In in Fm-3m, (100) surface, ending in In over In
functional: r2SCAN meta-GGA
surface formation energy: 0.4 J m-2
experiment: In (I4/mmm): mean surface energy = 0.63 J/m² (generally measured just below melting point)

orthorhombic Ca2LaIn3 in Cmmm
functional: r2SCAN meta-GGA
elastic modulus c44: 38.2 GPa
elastic modulus c55: 39.5 GPa
elastic modulus c66: 9.8 GPa

MgAuGa in P-62m
functional: r2SCAN meta-GGA
hyperbolic spectral bandwidth Δ(ħω): 0.00 eV
average imaginary part of the interband relative permittivity (800–2500 nm): 55

orthorhombic V6AuSn in Amm2
functional: r2SCAN meta-GGA
N(EF) with SOC: 0.62 per eV per atom

monoclinic K4BaGe3O9 in C2
functional: r2SCAN meta-GGA
B0: 50 GPa

non-crystalline Ge0.3333O0.6667, tungsten at the germanium position, mean over sites, Fermi level at the valence band's top, against bcc W and Ge
functional: r2SCAN meta-GGA
remark: the same calculation in HSE06 failed its lab check; a learned potential made the glass
defect formation energy (q = +2): -4.48 eV
defect formation energy (q = +1): -2.43 eV
defect formation energy (q = 0): -0.19 eV
defect formation energy (q = -1): 3.94 eV

tetragonal La2MnPd3Ge4 in P-4m2
functional: r2SCAN meta-GGA
modulus of rigidity: 41.4 GPa
E: 110 GPa
Poisson ratio: 0.33
ρ: 7.97 g/cc
bulk modulus (K): 106 GPa
universal anisotropy index A^U: 0.54

monoclinic Ca3Pd4Sn2 in C2/m
functional: r2SCAN meta-GGA
unscreened plasma frequency: 4.09 eV
RMS Fermi velocity: 6.13 ×10⁵ m/s
ρ·λ: 19.5 ×10⁻¹⁶ Ω m²
min. plasma freq.: 2.09 eV
plasma frequency along the direction where it is highest: 5.72 eV
resistivity scaling figure of merit ρλ for the best axis: 11.2 ×10⁻¹⁶ Ω m²